hexagonal TlCuSe (P63/mmc, no. 194) by r2SCAN => conventional cell volume 143.3 Å³, number of formula units Z 2, volume per atom 23.88 Å³
hexagonal Mg2Au (P6222, no. 180) by r2SCAN => conventional cell volume 166.8 Å³, number of atoms in the cell 9, volume per atom 18.53 Å³
Cu2ZnSiTe2S2 (C2) by r2SCAN => conventional cell volume (16 atoms) 349.6 Å³
monoclinic ordered In0.25Ga0.75Sb0.25As0.75 (Pm, no. 6) by PBEsol => conventional cell volume 203.6 Å³, number of atoms in the cell 8